compound & space group & theory & result \\
\hline
Ge1 Ta2 Te6 & #2 & r2SCAN+rVV10 & volume of the conventional unit cell 2062 Å³; number of formula units Z 8 \\
cobalt iridium germanide Co$_6$IrGe$_4$ & #156 & SevenNet-0 (machine-learned potential) & unit cell volume 145.3 Å³; number of formula units Z 1 \\
Ag$_5$Ni$_3$ intermetallic & #10 & PBEsol & unit cell volume (Z = 1) 114.0 Å³ \\
niobium chromium nitride NbCrN & #129 & HSE12s & cell volume 64.74 Å³; number of atoms in the cell 6 \\
CuAl$_4$ intermetallic & #166 & EAM (force field) & volume of the unit cell (hexagonal axes, 15 atoms) 236.2 Å³; volume per atom 15.75 Å³ \\
Al2 Sb2 Te3 Zn3 & #5 & r2SCAN+rVV10 & volume of the conventional unit cell 571.8 Å³; number of atoms in the cell 20 \\
güggenite (MgCu$_2$O$_3$) & - & PBEsol & conventional cell volume (Z = 2) 119.3 Å³ \\
6H-SiC & P63mc & PBEsol & conventional cell volume (12 atoms) 124.2 Å³ \\
N2 O11 Sr2 Ti6 & #8 & r2SCAN & volume of the conventional unit cell 524.6 Å³; number of formula units Z 2 \\
Mg$_2$Ga intermetallic & #189 & PET-MAD-S 1.6 (machine-learned potential) & cell volume (9 atoms) 177.5 Å³ \\
Y$_5$Co$_2$Ga intermetallic & #140 & r2SCAN & unit cell volume (32 atoms) 772.8 Å³; volume per atom 24.15 Å³ \\
MgRhCuGa intermetallic & #47 & PBEsol & cell volume V (4 atoms) 55.10 Å³; volume per atom 13.78 Å³ \\
indium sulfide InS & #140 & LDA & volume of the unit cell 371.3 Å³; number of atoms in the cell 16; volume per atom 23.20 Å³ \\
tantalum telluride TaTe$_4$ & #124 & optB86b-vdW & volume of the conventional unit cell (Z = 2) 294.6 Å³ \\
As1 Ga2 In2 P1 Sb2 & #38 & r2SCAN & unit-cell volume 447.0 Å³; number of atoms in the cell 16; volume per atom 27.94 Å³ \\
Rb2 Se1 Te2 Ti1 & #2 & r2SCAN+rVV10 & cell volume V 467.6 Å³; number of atoms in the cell 12 \\